First-principles data

formula, symmetry, method, result
Cr2FeCo9N3, "P-3m1, #164", r2SCAN meta-GGA, cell volume V 157.2 Å³; number of formula units Z 1
Pb3(B3O7)(NO3), "Pnma, #62", PBE0, unit cell volume 950.0 Å³; number of formula units Z 4; volume per atom 13.97 Å³
Ag2CuInS4, "C2, #5", PET-OMat-S (machine-learned potential), volume of the unit cell 359.8 Å³; number of formula units Z 2; volume per atom 22.49 Å³
Na3HS, "Pm-3m, #221", rev-vdW-DF2, unit-cell volume 84.85 Å³; number of formula units Z 1; volume per atom 16.97 Å³
HoMo3B7, "Pnma, #62", r2SCAN meta-GGA, volume of the unit cell 436.0 Å³; number of formula units Z 4; volume per atom 9.910 Å³
Li5SiN3, "C2/c, #15", r2SCAN meta-GGA, volume of the conventional unit cell 305.3 Å³; number of atoms in the cell 36; volume per atom 8.480 Å³
LaYO2Te, I4mm, PET-OMat-S (machine-learned potential), unit cell volume (10 atoms) 210.1 Å³
Ti2Ir2AlB2, "Cmmm, #65", r2SCAN meta-GGA, volume of the unit cell (Z = 2) 164.2 Å³
chalcopyrite CuInTe2, -, optB86b-vdW, volume of the conventional unit cell (Z = 4) 488.8 Å³
Cu2PaF8, "I-42m, #121", r2SCAN meta-GGA, unit cell volume (22 atoms) 281.8 Å³
Zr2InAl, "P4/mmm, #123", GGA-PBEsol, unit cell volume 79.95 Å³; number of formula units Z 1
Ca(ClO2)2, "C2, #5", r2SCAN meta-GGA, unit cell volume (Z = 2) 259.4 Å³